Computed values

Within r2SCAN, ordered TlSr0.5Ca0.5F3 (P2_1/c) is found to have a shortest Ca–F bond length of 2.25 Å, a shortest Sr–F bond length of 2.40 Å and a shortest Tl–F bond length of 2.76 Å.
Cu5Ga2S7 (C2) was studied in r2SCAN, where its shortest Cu–S bond length equals 2.25 Å and its shortest Ga–S bond length equals 2.28 Å.
CoC4O4·6H2O (P2_1/c) was studied in r2SCAN+U+rVV10, where its shortest H–O bond length equals 0.98 Å, its nearest-neighbour C–C distance equals 1.21 Å, its shortest C–O bond length equals 1.25 Å and its shortest Co–O bond length equals 2.08 Å.
LiAgAl2Se4 (I-4) was studied in r2SCAN, where its shortest Al–Se bond length equals 2.40 Å, its shortest Li–Se bond length equals 2.56 Å and its shortest Ag–Se bond length equals 2.66 Å.
Within r2SCAN, LaB3O6 (P21/c) is found to have a shortest B–O bond length of 1.44 Å and a shortest La–O bond length of 2.45 Å.
Mg2ZnGa2 (Amm2) was studied in r2SCAN, where its shortest Zn–Ga bond length equals 2.52 Å, its shortest Mg–Zn bond length equals 2.87 Å and its shortest Mg–Ga bond length equals 2.88 Å.
Within r2SCAN, ZnInGaO4 (Cmcm) is found to have a shortest Ga–O bond length of 1.82 Å, a shortest Zn–O bond length of 1.91 Å and a shortest In–O bond length of 2.12 Å.
HfTi2In (P4/mmm) was studied in r2SCAN, where its shortest Hf–Ti bond length equals 3.00 Å and its shortest Ti–In bond length equals 3.00 Å.
Within r2SCAN, Sr3Ir2Zn4 (C2/m) is found to have a shortest Ir–Zn bond length of 2.45 Å and a shortest Sr–Zn bond length of 3.11 Å.
Y2RuIn8 (P4/mmm) was studied in r2SCAN, where its shortest Ru–In bond length equals 2.74 Å, its nearest-neighbour In–In distance equals 2.96 Å and its shortest Y–In bond length equals 3.23 Å.
Within r2SCAN, Ra4PbF10 (R-3m) is found to have a shortest Pb–F bond length of 2.50 Å and a shortest Ra–F bond length of 2.74 Å.
Cs4PbF6 (R-3c) was studied in r2SCAN, where its shortest Pb–F bond length equals 2.45 Å and its shortest Cs–F bond length equals 2.95 Å.